r²SCAN gives orthorhombic Y2ScPtAu2In3 (Amm2) a ħω_p (intraband, unscreened) of 3.60 eV, a smallest principal value of unscreened ħω_p of 2.38 eV, a lowest-energy plasmon of 12.68 eV, an opaque-surface solar absorptance α_sol of 46 %, a T_lum (film thickness 10 nm) of 23 % and a width of the hyperbolic region of 0.24 eV. r²SCAN predicts that hexagonal ScZrCu4Ga2 (P-6m2) has a ħω_p (intraband, unscreened) of 4.01 eV, a smallest principal value of unscreened ħω_p of 2.98 eV, a lowest-energy plasmon of 14.27 eV, an opaque-surface solar absorptance α_sol of 49 %, a T_lum (film thickness 10 nm) of 22 % and a width of the hyperbolic region of 0.00 eV. r²SCAN predicts that orthorhombic Ba3Pt4Ge4 (Immm) has a ħω_p (intraband, unscreened) of 3.24 eV, a smallest principal value of unscreened ħω_p of 2.28 eV, a lowest-energy plasmon of 12.26 eV, a −Re(ε)/Im(ε) at a wavelength of 633 nm of 0.37, an opaque-surface solar absorptance α_sol of 46 % and a T_lum (film thickness 10 nm) of 41 %. r²SCAN+rVV10 predicts that monoclinic TaSbS4 (P2/m) has a ħω_p (intraband, unscreened) of 1.90 eV, a smallest principal value of unscreened ħω_p of 0.72 eV, a lowest-energy plasmon of 19.79 eV, a −Re(ε)/Im(ε) at a wavelength of 633 nm of 0.29 and an opaque-surface solar absorptance α_sol of 61 %. r²SCAN+rVV10 predicts that rhombohedral Y8BiSb3Te4 (R-3m) has a ħω_p (intraband, unscreened) of 4.35 eV, a smallest principal value of unscreened ħω_p of 4.26 eV, a lowest-energy plasmon of 1.33 eV, an optical transparency window width ΔE above the plasmon of 0.02 eV, an opaque-surface solar absorptance α_sol of 58 % and a T_lum (film thickness 10 nm) of 51 %. r²SCAN gives hexagonal Sc6PdSb2 (P-62m) a ħω_p (intraband, unscreened) of 2.23 eV, a smallest principal value of unscreened ħω_p of 1.46 eV, a lowest-energy plasmon of 14.39 eV, an opaque-surface solar absorptance α_sol of 51 %, a T_lum (film thickness 10 nm) of 40 % and a width of the hyperbolic region of 0.00 eV. r²SCAN predicts that Sr3NiIn3Ge2 (P-62m) has a ħω_p (intraband, unscreened) of 2.83 eV, a smallest principal value of unscreened ħω_p of 2.48 eV, a lowest-energy plasmon of 11.91 eV, a −Re(ε)/Im(ε) at a wavelength of 633 nm of 0.05, an opaque-surface solar absorptance α_sol of 46 % and a T_lum (film thickness 10 nm) of 22 %. r²SCAN predicts that BaCa2LaPt (P4/mmm) has a ħω_p (intraband, unscreened) of 2.56 eV, a smallest principal value of unscreened ħω_p of 2.40 eV, a lowest-energy plasmon of 9.99 eV, a −Re(ε)/Im(ε) at a wavelength of 633 nm of 0.22, an opaque-surface solar absorptance α_sol of 45 % and a T_lum (film thickness 10 nm) of 38 %.